Calculated properties

- trigonal MgZn2N2 (space group P-3m1, trigonal): r2SCAN meta-GGA unit-cell volume 54.35 Å³, number of atoms in the cell 5
- trigonal Sc4Ir2Ga3 (space group P-3m1, trigonal): GGA-PBE unit-cell volume 167.0 Å³, number of formula units Z 1, volume per atom 18.56 Å³
- rhombohedral HfSH2 (space group R3m, rhombohedral): HSE06 hybrid DFT unit-cell volume (hexagonal axes, 12 atoms) 129.1 Å³
- Sc4Pt3Cu (space group R-3m): r2SCAN meta-GGA unit-cell volume (hexagonal axes, Z = 3) 420.2 Å³, volume per atom 17.51 Å³
- orthorhombic Rb2GeBr4 (space group Pnma, orthorhombic): r2SCAN meta-GGA unit-cell volume 1026 Å³, number of formula units Z 4
- SnGe2C (space group R3m): SevenNet-l3i5 (machine-learned potential) unit-cell volume (hexagonal axes) 233.1 Å³, number of atoms in the cell 12, volume per atom 19.43 Å³
- rhombohedral Ba24Bi15NbO64 (space group R3m, rhombohedral): r2SCAN meta-GGA unit-cell volume (hexagonal axes) 5775 Å³, number of formula units Z 3
- In4Ga2PAs5 (space group C2): GGA-PBEsol unit-cell volume (Z = 2) 620.0 Å³, volume per atom 25.83 Å³
- hexagonal HfNbCN (space group P-6m2, hexagonal): GGA-PBEsol unit-cell volume (Z = 2) 89.96 Å³
- CdTe: r2SCAN meta-GGA unit-cell volume (8 atoms) 282.1 Å³
- monoclinic Cd5ZnS3Te3 (space group Cm, monoclinic): Stillinger-Weber (force field) unit-cell volume 676.4 Å³, number of formula units Z 2, volume per atom 28.18 Å³
- tetragonal Zr2CoNi3Si4 (space group P-4m2, tetragonal): r2SCAN meta-GGA unit-cell volume (10 atoms) 134.9 Å³
- monoclinic Al4Se5S (space group Cm, monoclinic): rVV10 unit-cell volume 462.6 Å³, number of formula units Z 2
- monoclinic Mg5HgO6 (space group C2/m, monoclinic): r2SCAN+D3(BJ)-ATM unit-cell volume (24 atoms) 244.3 Å³, volume per atom 10.18 Å³
- Rb4GeO4 (space group P21/c): r2SCAN meta-GGA unit-cell volume 749.5 Å³, number of atoms in the cell 36
- tetragonal Ta4WC5 (space group I4/mmm, tetragonal): GGA-PBEsol unit-cell volume (20 atoms) 215.9 Å³
- rhombohedral Sc2IrPt3 (space group R-3m, rhombohedral): GGA-PBEsol unit-cell volume (hexagonal axes, Z = 3) 304.1 Å³
- ScCoSi (space group Pnma): r2SCAN meta-GGA unit-cell volume (Z = 4) 172.9 Å³
- monoclinic TaMoGe2Si2 (space group C2/m, monoclinic): r2SCAN+SOC unit-cell volume 176.9 Å³, number of atoms in the cell 12, volume per atom 14.74 Å³
- rhombohedral Li2AgBiCl6 (space group R3, rhombohedral): GGA-PBEsol unit-cell volume (hexagonal axes, 30 atoms) 673.9 Å³
- monoclinic Y2O3 (space group C2/m): r2SCAN0 unit-cell volume (Z = 6) 407.4 Å³
- monoclinic TiPt2SSe5 (space group Cm, monoclinic): r2SCAN+D3(BJ) unit-cell volume 384.2 Å³, number of atoms in the cell 18
- cubic In4PN3 (space group P-43m, cubic): MACE-MPA-0 (machine-learned potential) unit-cell volume 144.0 Å³, number of atoms in the cell 8, volume per atom 18.01 Å³
- monoclinic TiNb5 (space group C2/m, monoclinic): GGA-PBEsol unit-cell volume (12 atoms) 208.0 Å³, volume per atom 17.34 Å³